hexagonal Mg4IrAuSn2 (P-6m2, No. 187) by PBEsol => cell volume V 158.3 Å³, number of formula units Z 1
tetragonal Fe5CoGa2 (P4/mmm, No. 123) by r2SCAN => volume of the unit cell (Z = 1) 96.56 Å³
monoclinic SnSi11 (Cm, No. 8) by PBE => volume of the unit cell (24 atoms) 516.6 Å³
SiH8 (I-4m2) by PET-OMAD-S+D3(BJ) (machine-learned potential) => cell volume V (Z = 2) 174.8 Å³
trigonal In3As2Sb (P3m1, No. 156) by PET-OMat-S (machine-learned potential) => unit-cell volume 383.3 Å³, number of formula units Z 2, volume per atom 31.94 Å³
orthorhombic Sc5As4Se (Immm, No. 71) by PBEsol => unit cell volume 395.5 Å³, number of atoms in the cell 20
orthorhombic Sn2PbSi5 (Cmm2, No. 35) by PBE => volume of the unit cell (Z = 2) 419.9 Å³
MnBr2 (I-42d) by r2SCAN+U+rVV10 => unit cell volume (Z = 4) 369.6 Å³
trigonal Li2GaO2F (P-3m1, No. 164) by PBEsol => unit cell volume (6 atoms) 51.85 Å³
monoclinic ordered Hf0.5Zr0.5Se1.5Te0.5 (C2/m, No. 12) by rVV10 => cell volume 663.9 Å³, number of atoms in the cell 24
MoTa2V3C3 (P3m1) by PET-OMat-S (machine-learned potential) => unit cell volume 110.0 Å³, number of formula units Z 1
tetragonal Na2ZnSnTe4 (I-4, No. 82) by HISS+SOC => volume of the conventional unit cell 573.6 Å³, number of atoms in the cell 16